Calculated properties

CdAuSn (space group P63/mmc) was studied in MACE-MPA-0 (machine-learned potential), where its lowest zone-center optical phonon frequency (negative if imaginary) equals 17.89 cm-1.
Within DFT (r2SCAN), SrSiH (space group Cmcm) is found to have a lowest plasma frequency ω_p along any direction of 2.52 eV, a highest Drude plasma frequency along any direction of 5.02 eV, a root-mean-square Fermi speed ⟨v_F²⟩^(1/2) of 6.56 10⁵ m/s, a ρ × λ of 25.2 10⁻¹⁶ Ω m², a best-axis ρλ product of 13.2 10⁻¹⁶ Ω m² and a resistivity scaling figure of merit ρ_0 × λ (worst axis) of 51.4 10⁻¹⁶ Ω m².
Within the Bethe-Salpeter equation (on r2SCAN's bands), BaLa2Sn3O10 (space group No. 123) is found to have an E_b^BSE (lowest singlet exciton) of 0.278 eV and an E(first bright exciton) − E(S_1) of 43 meV.
UON (space group No. 166) was studied in DFT (PBEsol), where its magnetic moment per atom equals 0.33 μB per atom.
An atomically thin sheet of Sn5ZnO6 (space group No. 25) (thickness of 2 layers) was studied in PBE+D3(BJ), where its cleaving energy equals 0.48 J/m2.
Cd2ZnCl6 (space group No. 164) (uniaxial strain ε = +4.5% along [11-20]) was studied in PBE0@PBE, where its calculated min. direct gap equals 5.671 eV.
NaHSe (space group No. 151) was studied in DFT (r2SCAN), where its magnetic moment per atom equals 0.00 μB per atom.
Within r2SCAN+rVV10, HgB2O3F2 (space group No. 5) is found to have a ΔH_f of -2.29 eV per atom.